Simulation summary

Within r²SCAN + SOC, holes in SrGe2O5 [C2/c] is found to have a Seebeck coefficient S at T = 900 K and doping concentration 1e+18 cm⁻³ of 811 μV K⁻¹, a Seebeck coefficient S at T = 900 K and doping concentration 1e+19 cm⁻³ of 612 μV K⁻¹, a Seebeck coefficient S at T = 900 K and doping concentration 1e+20 cm⁻³ of 414 μV K⁻¹ and a Seebeck coefficient S at T = 900 K and doping concentration 1e+21 cm⁻³ of 214 μV K⁻¹.

YSbS$_3$ [P2$_1$/m] was studied in r²SCAN+rVV10, where its avg. Bader vol. (Y) equals 14.7 Å³, its avg. Bader vol. (Sb) equals 20.0 Å³ and its avg. Bader vol. (S) equals 26.7 Å³.

Within r²SCAN+rVV10, La$_2$PdAgSb$_4$ [P$\bar{4}$m2] is found to have a theoretical band gap of 0.00 eV.

BaY$_3$Si$_2$ [C2/m] was studied in r2SCAN, where its density equals 3.95 g/cm³, its energy above the convex hull of competing phases equals 30 meV per atom, its cohesive energy equals 4.60 eV atom⁻¹ and its DOS at the Fermi level equals 0.49 per eV per atom.

A dilute Li solute in La2Al2B9 [I4/mmm] was studied in r2SCAN, where its Al-site substitutional solution enthalpy of Li equals -0.29 eV, its E$_{sol}$(Li_Al) at the solubility limit equals 0.09 eV and its change in supercell volume on replacing one aluminum atom with lithium equals 0.5 Å³.

TlAgI$_2$ [I4/mcm] was studied in r²SCAN + SOC, where its intrinsic S$_{aa}$(900 K) equals -739 μV K⁻¹ and its Seebeck coefficient along c at zero doping and T = 900 K equals -380 μV K⁻¹.

Within r2SCAN, ordered YRh$_2$Sn$_{0.5}$Ge$_{1.5}$ [P$\bar{4}$m2] is found to have a theoretical band gap of 0.00 eV.

a bilayer of MnBr$_2$ was studied in r²SCAN+rVV10, where its W$_{sep}$ equals 0.195 J/m^2, its tangential stiffness equals 9.7 GPa/nm and its interlayer gap between outermost atomic planes equals 3.236 Å.

BeAl$_2$SiN$_4$ [I$\bar{4}$] was studied in r2SCAN, where its formation energy equals -1.48 eV atom⁻¹.

A substitutional Sb impurity at the Sn site in La$_4$Sn$_3$ [I$\bar{4}$3d] (1/12 substitution) was studied in SevenNet-0 (machine-learned potential), where its substitution energy E$_{sub}$ equals -0.89 eV.

TbScSb [P4/nmm] was studied in r²SCAN+rVV10, where its Tb 5d contribution to N(E$_F$) in states per eV per Tb atom equals 0.79, its Sc 3d contribution to N(E$_F$) in states per eV per Sc atom equals 0.90, its Sb 5s contribution to N(E$_F$) in states per eV per Sb atom equals 0.007 and its Sb 5p contribution to N(E$_F$) in states per eV per Sb atom equals 0.091.

CrSnIrO6 [P42nm] (at 600 K) was studied in r²SCAN+U, where its phononic part of the thermal conductivity equals 14 W/(m·K), its phonon thermal conductivity of the isotopically pure crystal equals 14 W/(m·K), its lattice thermal conductivity of a polycrystal with 100 nm grains equals 8.2 W/(m·K), its lattice contribution to the thermal diffusivity equals 4.0 mm²/s, its C$_V$ equals 3.46 MJ/(m³ K) and its heat-capacity-weighted mean anharmonic linewidth relative to frequency (%) equals 1.5.

Within r²SCAN with HSE06 band edges, an O interstitial in LaTa$_3$O$_9$ [Pnma] is found to have a charge-state transition level (2+/1+) under the CBM of 4.28 eV, a charge-state transition level (1+/0) referenced to the VBM of 1.10 eV, a charge-state transition level (1+/0) under the CBM of 3.19 eV, a charge-state transition level (0/2−) referenced to the VBM of 1.56 eV and a charge-state transition level (0/2−) under the CBM of 2.73 eV.

Cs$_2$CrClBr$_5$ [I4mm] ((001) biaxial strain, ε = -1.2%) was studied in PBEsol, where its density of states within about 0.2 eV of the Fermi energy equals 0.956 states/eV per atom, its spin polarization near the Fermi level equals 78.59 %, its max. atomic spin moment m$_s$ equals 2.152 μB, its elastic strain energy equals 0.140 meV per atom and its mean in-plane stress σ$_∥$ (positive = tensile) equals -0.170 GPa.

Ce on Sr's site in Sr3WN4 [Pmn21] (site 4b at 0.24 0.33 0.5) was studied in HSE06 (remark: further charges may be stable), where its charge-state transition level (2+/1+) referenced to the VBM equals 0.77 eV, its charge-state transition level (2+/1+) under the CBM equals 2.36 eV, its charge-state transition level (1+/0) referenced to the VBM equals 2.83 eV and its charge-state transition level (1+/0) under the CBM equals 0.30 eV.

Within r²SCAN + SOC, holes in Ba4Sn2O [P21/m] (remark: The undoped crystal's own electrons and holes change the coefficient by 10 μV/K or more up to 10²⁰ per cm³ at 300 K, up to 10²⁰ at 600 K and up to 10²⁰ at 900 K, and the second set's often at heavier doping and lower temperature too. Those values, of which some even have their sign reversed, hang on the overlap, and on giving electrons and holes the same relaxation time. r2SCAN can close a real gap. HSE06 gives these bands no gap) is found to have a peak thermoelectric power factor per relaxation time at 300 K of 2.6 ×10¹⁰ W/(m K² s), a peak thermoelectric power factor per relaxation time at 600 K of 3.6 ×10¹⁰ W/(m K² s) and a peak thermoelectric power factor per relaxation time at 900 K of 3.0 ×10¹⁰ W/(m K² s).